First-principles data

According to LDA, HfZr3In2 (P-3m1) has a volume of the conventional unit cell of 125.4 Å³ and a number of formula units Z of 1.

At the r²SCAN level, zinc blende magnesium selenide shows a unit cell volume of 209.5 Å³ and a number of formula units Z of 4.

According to r2SCAN+rVV10, Rb5HoO4 (Pmmn) has a volume of the unit cell of 488.2 Å³ and a number of formula units Z of 2.

According to SevenNet-0+D3(BJ) (machine-learned potential), InSiTe3 (P-31m) has a volume of the unit cell of 298.4 Å³ and a number of atoms in the cell of 10.

According to PET-MAD-S 1.6 (machine-learned potential), LaTeF (P4/nmm) has a volume of the unit cell (6 atoms) of 142.8 Å³.

At the r²SCAN level, InB6N4As3 (Imm2) shows a unit-cell volume of 288.2 Å³ and a number of formula units Z of 2.

According to r²SCAN, Mn2CoRhAs2 (Pm) has a conventional cell volume of 254.5 Å³, a number of atoms in the cell of 18 and a volume per atom of 14.14 Å³.

At the r2SCAN+rVV10 level, Ir2OSe2 (Pbcn) shows a unit cell volume of 308.0 Å³ and a number of formula units Z of 4.

According to HSE, K2SeSO5 (P1) has a unit cell volume of 177.1 Å³, a number of atoms in the cell of 9 and a volume per atom of 19.68 Å³.

At the r2SCAN+rVV10 level, NaGaSe2 (Fdd2) shows a volume of the conventional unit cell (Z = 8) of 798.4 Å³ and a volume per atom of 24.95 Å³.

At the PBEsol+D3(BJ) level, w-boron monoarsenide shows a volume of the unit cell of 53.31 Å³ and a number of formula units Z of 2.

At the r2SCAN+rVV10 level, C23H22O5 (P1) shows a cell volume V of 440.5 Å³ and a number of formula units Z of 1.

At the GGA-PBEsol level, Pb3SnTi2O9 (P4mm) shows a volume of the conventional unit cell (15 atoms) of 192.8 Å³.

According to r²SCAN, SiPb (I-4m2) has a unit cell volume (Z = 2) of 96.64 Å³ and a volume per atom of 24.16 Å³.

According to r²SCAN, Li2Cu (I4/mmm) has a unit cell volume of 87.18 Å³ and a number of atoms in the cell of 6.

At the r²SCAN level, Mg2Rh3Al5 (R-3m) shows a cell volume V (hexagonal axes) of 433.5 Å³ and a number of formula units Z of 3.

At the r²SCAN level, MnCoSi2 (P4/mmm) shows a unit cell volume (Z = 1) of 41.36 Å³.

At the GGA-PBEsol level, zirconium(III) nitride (P63/mmc) shows a conventional cell volume of 47.20 Å³ and a number of atoms in the cell of 4.

At the GGA-PBE level, InGa7P5As3 (Cm) shows a volume of the unit cell of 722.1 Å³ and a number of atoms in the cell of 32.

At the r2SCAN+U level, CoNbO4 (I41md) shows a volume of the unit cell of 246.5 Å³ and a number of formula units Z of 4.

At the r²SCAN level, NaInSnF6 (P312) shows a volume of the unit cell (Z = 1) of 162.4 Å³.

At the EAM (force field) level, Fe4Pt2Pd3 (C2/m) shows a volume of the unit cell (Z = 2) of 237.2 Å³ and a volume per atom of 13.18 Å³.

At the HSE level, BaCaSn2O6 (R32) shows a cell volume V (hexagonal axes) of 400.6 Å³, a number of atoms in the cell of 30 and a volume per atom of 13.35 Å³.

At the HSE level, Ta4Nb4Pb (Imm2) shows a unit-cell volume of 336.4 Å³, a number of atoms in the cell of 18 and a volume per atom of 18.69 Å³.